Simulation summary

1. SnSeO5 (C2/c, no. 15): LAK conventional cell volume 402.4 Å³, number of atoms in the cell 28, volume per atom 14.37 Å³
2. magnesium rhodium cobalt silicide (MgRhCoSi) (F-43m, no. 216): GGA-PBEsol conventional cell volume 195.8 Å³, number of formula units Z 4
3. AlPS4 (P-42c, no. 112): PET-MAD-S 1.6+D3(BJ) (machine-learned potential) conventional cell volume (Z = 2) 290.2 Å³, volume per atom 24.18 Å³
4. TaWMo2Ge4Si4 (Imm2, no. 44): PET-OMAD-S (machine-learned potential) conventional cell volume (24 atoms) 344.2 Å³, volume per atom 14.34 Å³
5. Ca2ZnAsN (P4/mmm, no. 123): r²SCAN conventional cell volume 92.40 Å³, number of atoms in the cell 5
6. PtAuAg2 (P4mm): r²SCAN+SOC conventional cell volume (Z = 1) 66.57 Å³
7. C6H4Br2S (P2_1/c, no. 14): PET-MAD-S 1.6+D3(BJ) (machine-learned potential) conventional cell volume 739.1 Å³, number of atoms in the cell 52
8. AlB3N2As2 (R3m, no. 160): GGA-PBEsol conventional cell volume (hexagonal axes, 24 atoms) 265.9 Å³